{"compound": "rhombohedral O6SnSr4", "space_group": "R-3c", "method": "r2SCAN shifted to the HSE06 gap", "direct optical absorption onset E_onset at 1 μm⁻¹ [eV]": 4.86, "calculated absorption onset relative to the band gap [eV]": 0.17, "direct optical absorption onset E_onset at 10 μm⁻¹ [eV]": 5.71, "589 nm absorption coefficient due to k-conserving transitions [per μm]": 0.00, "maximum theoretical PV efficiency for a 0.5-micrometer-thick absorber (direct absorption only) [%]": 0.0}
{"compound": "orthorhombic AlMn2Ru3", "space_group": "Cmmm", "method": "r2SCAN meta-GGA", "stiffness coefficient c11 [GPa]": 393, "stiffness coefficient c12 [GPa]": 79.5, "stiffness coefficient c13 [GPa]": 162, "stiffness coefficient c22 [GPa]": 395, "stiffness coefficient c23 [GPa]": 159, "stiffness coefficient c33 [GPa]": 320}
{"compound": "cubic Ba6NSSn2", "space_group": "Fm-3m", "method": "r2SCAN+rVV10", "density of states at the Fermi level with spin-orbit coupling [per eV per atom]": 0.74}
{"compound": "rhombohedral InMg3Pt3", "space_group": "R-3m", "method": "r2SCAN meta-GGA", "Vzz at the Mg nucleus [×10²¹ V/m²]": 2.43, "ηQ(Mg)": 0.11, "unsigned quadrupole coupling constant (QCC) of Mg [MHz]": 11.7, "highest zero-field quadrupole resonance frequency of the Mg nuclei [MHz]": 3.49, "Vzz at the In nucleus [×10²¹ V/m²]": 14.0, "ηQ(In)": 0.00}